r²SCAN+rVV10 gives P21/c La2Si2O7(011) on P21/c LaTaO4(100) a work of separation per unit area of 1.69 J/m^2, a shortest film–substrate distance of 2.31 Å and an interface dipole barrier of -2.11 eV. r²SCAN+rVV10 gives tetragonal Dy2O2Te(103) on top of tetragonal Bi2O2Te(103) a work of separation per unit area of 1.67 J/m^2, a shortest film–substrate distance of 2.26 Å and an interface dipole barrier of -0.23 eV. r²SCAN+rVV10 gives orthorhombic Cu2MgSiSe4(010) on top of tetragonal CuInS2(101) a work of separation per unit area of 0.493 J/m^2, a shortest film–substrate distance of 2.27 Å and an interface dipole barrier of -0.463 eV. r²SCAN+rVV10 predicts that Fddd Sc2Se3(001) on R-3m CaCN2(01-12) has a work of separation per unit area of 1.01 J/m^2, a shortest film–substrate distance of 2.42 Å and an interface dipole barrier of 1.96 eV. r²SCAN+rVV10 gives orthorhombic RuP2(010) on top of cubic ZrO2(110) a work of separation per unit area of 1.15 J/m^2, a shortest film–substrate distance of 1.59 Å and an interface dipole barrier of 2.40 eV. r²SCAN+rVV10 predicts that orthorhombic Cu2GeTe3(010) on top of tetragonal InGaSb2(001) [zincblende (100)] (remark: this method failed a lab check: work of separation) has a work of separation per unit area of 0.57 J/m^2. r²SCAN+rVV10 predicts that the interface between Sr(001) and Ti-terminated TiB2(0001) has an interface separation energy of 1.77 J/m^2, an effective work of adhesion min(W_sep, 2γ_metal) of 0.84 J/m^2, a contact angle θ of 0 degrees and a metal–substrate distance of 2.95 Å. r²SCAN+rVV10 gives orthorhombic Y3Ge5(010) on top of rhombohedral Bi2Te2Se(0001) (remark: this method failed a lab check: work of separation) a work of separation per unit area of 0.641 J/m^2. r²SCAN+rVV10 gives Pm-3m LaPb3(100) on Pm-3m NdHg(110) a work of separation per unit area of 1.61 J/m^2, a shortest film–substrate distance of 3.03 Å and a contact potential difference of 0.61 eV. r²SCAN+rVV10 gives cubic SrF2(110) on top of orthorhombic MgB7(010) a work of separation per unit area of 1.49 J/m^2, a shortest film–substrate distance of 1.98 Å and an interface dipole barrier of -2.12 eV. r²SCAN+rVV10 gives monoclinic La2SiO5(10-1) on top of monoclinic MgWO4(110) a work of separation per unit area of 1.03 J/m^2, a shortest film–substrate distance of 1.91 Å and an interface dipole barrier of -0.428 eV. r²SCAN+rVV10 gives P63/mcm Sc5Ge3(10-10) on Pmc21 AlInN2(100) [wurtzite (11-20)] (remark: this method failed a lab check: work of separation) a work of separation per unit area of 3.10 J/m^2. r²SCAN+rVV10 predicts that orthorhombic SrSn(111) on top of cubic NdPt2(110) has a work of separation per unit area of 2.21 J/m^2, a shortest film–substrate distance of 2.59 Å and a contact potential difference of -0.20 eV. r²SCAN+rVV10 gives F-43m TiPtGe(110) on Pm-3m CsPbBr3(110) a work of separation per unit area of 1.02 J/m^2, a shortest film–substrate distance of 2.45 Å and an interface dipole barrier of -1.05 eV. r²SCAN+rVV10 gives I4/mmm CaO2(001) on P21/c La2SiO5(100) a work of separation per unit area of 0.978 J/m^2, a shortest film–substrate distance of 2.32 Å and an interface dipole barrier of 0.775 eV. r²SCAN+rVV10 predicts that Fe(110) on GaN(11−20) (wurtzite structure) (remark: this method failed its lab check) has an interface separation energy of 2.65 J/m^2, an effective work of adhesion min(W_sep, 2γ_metal) of 2.65 J/m^2 and a contact angle θ of 94 degrees. r²SCAN+rVV10 gives tetragonal InGaAs2(112) [zincblende (110)] on top of tetragonal ZnSnP2(110), fit 3 a work of separation per unit interface area of 1.68 J/m^2, a shortest cross-interface distance d_min of 2.36 Å and an interface dipole potential step of -0.18 eV. r²SCAN+rVV10 gives orthorhombic AlInN2(010) [wurtzite (10-10)] on top of hexagonal AlN(11-20) a work of separation per unit area of 1.84 J/m^2, a shortest film–substrate distance of 1.62 Å and an interface dipole barrier of 0.14 eV. r²SCAN+rVV10 gives the interface between AgMg(110) and RuSi(110) an interface separation energy of 2.48 J/m^2, an effective work of adhesion min(W_sep, 2γ_metal) of 2.18 J/m^2, a contact angle θ of 0 degrees and a metal–substrate distance of 2.35 Å. r²SCAN+rVV10 gives tetragonal MgF2(101) on top of monoclinic Pb2O3(10-2) a work of separation per unit area of 0.62 J/m^2, a shortest film–substrate distance of 1.94 Å and an interface dipole barrier of 1.01 eV. r²SCAN+rVV10 predicts that tetragonal TaMoN(001) on top of cubic V3Si(100) has a work of separation per unit area of 2.52 J/m^2, a shortest film–substrate distance of 2.14 Å and a contact potential difference of -1.76 eV. r²SCAN+rVV10 gives rhombohedral MoS2(0001) on top of cubic InP(110), fit 3 a work of separation per unit area of 0.253 J/m^2, a shortest film–substrate distance of 3.12 Å and an interface dipole barrier of 0.0853 eV. r²SCAN+rVV10 gives I41/amd ZrSiO4(100) on I41/amd YPO4(100) a work of separation per unit area of 2.11 J/m^2, a shortest film–substrate distance of 2.21 Å and an interface dipole barrier of 0.202 eV. r²SCAN+rVV10 predicts that cubic LuIr2(100) on top of W(100) [Pm-3n] has a work of separation per unit area of 6.03 J/m^2, a shortest film–substrate distance of 2.55 Å and a contact potential difference of 0.55 eV.